Simulation summary

We ran HSE06 hybrid DFT on C10H8O2 (space group P-1) and found that its computed least direct gap is 5.10 eV and its computed band gap with spin-orbit coupling is 4.89 eV.
We ran r2SCAN meta-GGA on Al5Fe2La (space group Immm) and found that its bulk modulus is 85 GPa.